{"formula": "Ti3TaRu2", "sg": "P4/mmm", "xc": "r2SCAN+SOC", "density of electronic states g(E) within roughly 0.2 eV on either side of the Fermi level [states/eV per atom]": 0.632}